Calculations on C3H6N8O (P2_1/c, #14) with r2SCAN+rVV10 shifted to the HSE06 gap yield a lowest photon energy with direct absorption coefficient α_dir ≥ 1 μm⁻¹ of 4.35 eV, a calculated onset–gap separation (E_onset − E_gap) of 0.00 eV, a lowest photon energy with direct absorption coefficient α_dir ≥ 10 μm⁻¹ of 4.37 eV, an α_dir(589 nm) of 0.00 per μm and a η_max of an ideal 0.5 μm thick solar cell (direct transitions only) of 0.0 %.
With r2SCAN, we obtain for SrAu3Al3 (P21/m) a cell volume per atom of 20.9 Å^3/atom.
With r2SCAN, we obtain for Al2Hf6Rh (P-62m, #189) an EFG Vzz (Rh) of 19.0 ×10²¹ V/m², a quadrupole asymmetry parameter for rhodium of 0.00, an EFG Vzz (Al) of 3.21 ×10²¹ V/m², a quadrupole asymmetry parameter for aluminum of 0.00, a magnitude of the Al quadrupole coupling constant of 11.4 MHz and a highest NQR transition frequency for Al of 3.41 MHz.
With r2SCAN, we obtain for AlHf2Si2 (P4/mbm, #127) a calculated density of 8.80 g cm⁻³, an energy relative to competing phases of 115 meV atom⁻¹, an atomisation energy per atom of 5.70 eV/atom and a density of states at the Fermi level of 0.62 per eV per atom.
Calculations on Cl6GaMgSc (P-31c, #163) with r2SCAN+rVV10 yield a calculated direct band gap of 3.03 eV.
Calculations on the (100) surface of LaNi4Zn2 (I4/mmm, #139) (film 9.3 angstroms in thickness) with r2SCAN yield a work function φ of 4.00 eV.
With r2SCAN, we obtain for TaVMn2Ir2Al2 (P-4m2) a mean atoms-in-molecules (AIM) charge on Ta of 1.33 e, a mean atoms-in-molecules (AIM) charge on V of 1.17 e, a mean atoms-in-molecules (AIM) charge on Mn of -0.38 e, a mean atoms-in-molecules (AIM) charge on Ir of -2.91 e and a mean atoms-in-molecules (AIM) charge on Al of 2.04 e.
Calculations on F(i) in a-Hf18.18Si18.18N18.18O45.45 (at.%) (average over sites, Fermi level at the valence band maximum, referenced to the F2 molecule) with HSE06 (remark: this method failed its lab check in oxides; a learned potential made the glass) yield a formation energy in charge state -1 of -1.16 eV.
With r2SCAN, we obtain for D8₈ Mn5Si3 a highest phonon frequency ω_max of 444 1/cm, a mean vibrational frequency of 252 1/cm, a TD derived from the average phonon frequency of 484 K, a largest phonon DOS gap of 0 1/cm, a zero-point vibrational energy of 47.0 meV atom⁻¹ and a gravimetric heat capacity at constant volume (298 K) of 0.486 J/g·K.
Calculations on holes in In7RhGeO8 (F-43m) with r2SCAN with spin–orbit coupling (remark: The undoped crystal's own electrons and holes change the coefficient by 10 μV/K or more up to 10¹⁹ per cm³ at 900 K, and the second set's often at heavier doping and lower temperature too. Those values hang on the gap, and on giving electrons and holes the same relaxation time. r2SCAN usually makes a gap too narrow. HSE06 gives these bands a gap of 1.66 eV; The holes are so heavy that they may hop rather than move in bands, which the calculation assumes) yield a Seebeck coefficient S at T = 600 K and doping concentration 1e+18 cm⁻³ of 876 μV/K, a Seebeck coefficient S at T = 600 K and doping concentration 1e+19 cm⁻³ of 678 μV/K, a Seebeck coefficient S at T = 600 K and doping concentration 1e+20 cm⁻³ of 480 μV/K and a Seebeck coefficient S at T = 600 K and doping concentration 1e+21 cm⁻³ of 278 μV/K.
With r2SCAN, we obtain for Nb4C3P (P63/mmc) a Nb–C nearest-neighbor distance of 2.21 Å and a Nb–P nearest-neighbor distance of 2.56 Å.
Calculations on F5KNp (C2/c, #15) with r2SCAN shifted to the HSE06 gap yield a lowest photon energy with direct absorption coefficient α_dir ≥ 1 μm⁻¹ of 5.30 eV, a calculated onset–gap separation (E_onset − E_gap) of 1.20 eV, a lowest photon energy with direct absorption coefficient α_dir ≥ 10 μm⁻¹ of 7.96 eV, an α_dir(589 nm) of 0.00 per μm and a η_max of an ideal 0.5 μm thick solar cell (direct transitions only) of 0.0 %.